Simulation summary

Br<sub>8</sub>Pu<sub>3</sub>Rb in Pm-3m, #221 by r²SCAN+rVV10 -> net magnetization 0.51 T, spin polarization at E<sub>F</sub> 100 %
Co<sub>2</sub>O<sub>6</sub>PbSb in R3, #146 by r²SCAN+U -> average volume of lead atoms by Bader partitioning 25.3 Å^3, average volume of cobalt atoms by Bader partitioning 8.4 Å^3, average volume of antimony atoms by Bader partitioning 9.3 Å^3, average volume of oxygen atoms by Bader partitioning 14.0 Å^3
Ag<sub>2</sub>BaMgO<sub>8</sub>V<sub>2</sub> in P-3, #147, +1.5% uniaxial strain along [1-100] by DFT-r2SCAN -> lowest optical-branch frequency at the BZ center (negative for an imaginary mode) 47.64 cm-1
CaLuZn in I4mm, #107, on the lattice of CaLaZn by DFT-PBEsol -> room-temperature resistivity 40.8 μΩ-cm
La2Pt2Zn in P4/mbm by DFT-r2SCAN -> magnitude of e²qQ/h at the Zn site 6.65 MHz, highest ν<sub>NQR</sub>(Zn) 1.99 MHz
Cu<sub>2</sub>Ni<sub>7</sub> in P-62m, #189 by DFT-PBEsol -> C<sub>13</sub> 120.9 GPa, C<sub>33</sub> 388.7 GPa, C<sub>44</sub> 36.68 GPa, largest local magnetic moment (spin contribution) 0.696 Bohr magnetons, ν<sub>H</sub> 0.360, isotropic aggregate V<sub>P</sub> 5.654 km s⁻¹
Cs2AgLaBr6 in Fm-3m by r²SCAN+rVV10 -> conduction-band density-of-states effective mass 32 mₑ, conduction band effective density of states N<sub>c</sub> at 300 K 4.5e+21 cm⁻³, gap to the next-higher conduction band 0.02 eV, hole effective mass m<sub>h</sub>* 0.85 mₑ, DOS effective mass m*<sub>DOS</sub> (holes) 7.2 mₑ, effective density of states in the valence band at 300 K 4.9e+20 cm⁻³
InO<sub>12</sub>P<sub>2</sub>STa in Cc, #9, chlorine atom occupying an oxygen lattice site (Cl<sub>O</sub>), site 4a at 0.44 0.45 0.36 by r²SCAN with HSE06 band edges -> E(0/+1) - E<sub>VBM</sub> 3.74 eV, E<sub>CBM</sub> - E(0/+1) 1.30 eV